Calculated properties

* triclinic Ag1 C2 Li3 O6 (space group P1, no. 1): SevenNet-0 (machine-learned potential) unit cell volume 138.4 Å³, number of formula units Z 1
* orthorhombic Al1 Zn1 Zr2 (space group Cmmm, no. 65): PET-OMAD-S (machine-learned potential) unit cell volume 146.3 Å³, number of formula units Z 2
* monoclinic Au1 Co2 In6 Pd1 (space group Pm, no. 6): PBEsol unit cell volume 188.5 Å³, number of atoms in the cell 10, volume per atom 18.85 Å³
* monoclinic Ca1 N1 Sb1 (space group P2$_1$/m, no. 11): HSE06 unit-cell volume 124.2 Å³, number of formula units Z 2
* Ag8Ga7TiO16 (space group R-3m): HSE06 conventional cell volume (hexagonal axes, Z = 3) 1168 Å³
* Ti2Ru3Al (space group P4/mmm): HSE06 volume of the unit cell (Z = 1) 83.19 Å³
* rhombohedral Fe2 Mn3 Ni2 (space group R3m, no. 160): SevenNet-l3i5 (machine-learned potential) cell volume (hexagonal axes) 221.3 Å³, number of formula units Z 3, volume per atom 10.54 Å³
* trigonal C2 Hf3 Nb1 Pb2 (space group P3m1, no. 156): r2SCAN volume of the conventional unit cell (8 atoms) 141.0 Å³
* orthorhombic Bi2 Ca2 Zn1 (space group Ibam, no. 72): PBE+D3(BJ) cell volume 590.2 Å³, number of formula units Z 4
* monoclinic Br1 Cl1 I1 Pt1 (space group C2, no. 5): PBEsol unit cell volume 889.0 Å³, number of atoms in the cell 32, volume per atom 27.78 Å³
* γ-cuprous iodide: r2SCAN unit cell volume 218.1 Å³, number of atoms in the cell 8
* hexagonal Li5 Si4 Sr3 (space group P-6, no. 174): r2SCAN+rVV10 volume of the conventional unit cell 285.4 Å³, number of formula units Z 1, volume per atom 23.78 Å³
* tetragonal Au2 Br3 Cl2 Cs3 (space group I4/mmm, no. 139): rMS-RPBEl unit cell volume 847.7 Å³, number of formula units Z 2
* monoclinic Li2 S3 Ti1 (space group C2/m, no. 12): r2SCAN+D4 conventional cell volume 388.8 Å³, number of atoms in the cell 24
* trigonal Cd1 Te2 Zn1 (space group P3m1, no. 156): PBEsol unit cell volume 123.0 Å³, number of formula units Z 1
* tetragonal Ba3 Mo2 Nb2 O12 (space group I4$_1$/amd, no. 141): r2SCAN cell volume V 2087 Å³, number of atoms in the cell 152
* orthorhombic Au1 Ca4 Pd3 (space group Pmm2, no. 25): r2SCAN unit cell volume 189.8 Å³, number of atoms in the cell 8, volume per atom 23.72 Å³
* orthorhombic ordered Mg$_{0.5}$Cd$_{0.5}$Se$_{0.5}$S$_{0.5}$ (space group Pmm2, no. 25): PET-OMat-S (machine-learned potential) unit cell volume (8 atoms) 167.6 Å³
* Cu2SnSTe2 (space group Imm2): r2SCAN conventional cell volume 307.4 Å³, number of atoms in the cell 12, volume per atom 25.62 Å³
* tetragonal indium monoantimonide (InSb) (space group P4$_2$/mnm, no. 136): SCAN+rVV10 volume of the unit cell 291.3 Å³, number of atoms in the cell 8
* rhombohedral Ba2 O1 S1 (space group R-3m, no. 166): r2SCAN+rVV10 unit cell volume (hexagonal axes) 314.4 Å³, number of atoms in the cell 12, volume per atom 26.20 Å³
* cubic niobium(IV) carbide (NbC) (space group Pm-3m, no. 221): PET-OMat-S (machine-learned potential) cell volume (Z = 3) 83.52 Å³
* triclinic Ba1 Pd4 Sn4 Sr1 (space group P-1, no. 2): r2SCAN conventional cell volume 246.1 Å³, number of formula units Z 1
* Ti5Si3O (space group P63/mcm): r2SCAN conventional cell volume 243.4 Å³, number of atoms in the cell 18